Calculated properties

r2SCAN meta-GGA run on MgRhPtAu (#47) finished: cell volume V (Z = 1) = 61.80 Å³
r2SCAN meta-GGA run on SrCaRh (#64) finished: cell volume V (24 atoms) = 732.2 Å³, volume per atom = 30.51 Å³
MS-B86bl run on Ta2NiAl3 (#166) finished: cell volume V (hexagonal axes, 18 atoms) = 264.2 Å³, volume per atom = 14.68 Å³
vdW-DF3-opt2 run on Mg2CoZn2Hg (#12) finished: volume of the conventional unit cell = 196.1 Å³, number of formula units Z = 2
GGA-PBEsol run on Ni2AgCuIn8 (#89) finished: conventional cell volume = 230.6 Å³, number of atoms in the cell = 12
GGA-PBEsol run on GePb5 (#156) finished: unit cell volume (Z = 1) = 225.4 Å³
SevenNet-0 (machine-learned potential) run on RuIrCu4Al6 (#10) finished: volume of the conventional unit cell (12 atoms) = 171.0 Å³
r2SCAN meta-GGA run on CaF2 (Fm-3m) finished: unit-cell volume = 161.1 Å³, number of atoms in the cell = 12